Calculated properties

When La$_3$Pt$_2$Ge$_4$ (No. 12) is calculated with DFT-r2SCAN, the density of states at the Fermi level is 0.49 per eV per atom.